Calculated properties

When Cs4La3YSe8 [R-3m] is calculated with DFT-r2SCAN, the unit cell volume (hexagonal axes) is 1704 Å³ and the number of formula units Z is 3.
We ran PET-MAD-S 1.6+D3(BJ) (machine-learned potential) on Al3GaSe2S2 [Cm, no. 8] and found that its unit cell volume (16 atoms) is 387.7 Å³.
When wurtzite mercury selenide is calculated with DFT-PBE, the unit cell volume is 123.8 Å³ and the number of formula units Z is 2.
We ran r²SCAN+rVV10 on K2Ba4S5 [P-3m1, no. 164] and found that its unit cell volume is 355.3 Å³ and its number of formula units Z is 1.
When InNbPt2 [P4/mmm] is calculated with DFT-r2SCAN, the unit cell volume (4 atoms) is 67.75 Å³.
We ran DFT-HSE06 on TaWCo3Cu [R3m] and found that its unit cell volume (hexagonal axes) is 236.6 Å³, its number of atoms in the cell is 18 and its volume per atom is 13.15 Å³.
When Sc4GaPSe2 [P2/m] is calculated with DFT-r2SCAN, the unit cell volume (8 atoms) is 161.8 Å³.
When LaAlSi [I41md, no. 109] is calculated with DFT-PBEsol, the unit cell volume is 266.8 Å³, the number of atoms in the cell is 12 and the volume per atom is 22.23 Å³.
When Mg2PdO3 [Immm, no. 71] is calculated with DFT-PBEsol, the unit cell volume is 120.2 Å³ and the number of formula units Z is 2.
We ran DFT-PBEsol on Be2Al3As3Te2 [Imm2] and found that its unit cell volume is 450.2 Å³ and its number of formula units Z is 2.
We ran SCAN on NiAs-type SnCu and found that its unit cell volume (4 atoms) is 73.19 Å³ and its volume per atom is 18.30 Å³.
We ran DFT-PBEsol on W3Si4 [I4/mmm, no. 139] and found that its unit cell volume (14 atoms) is 191.4 Å³.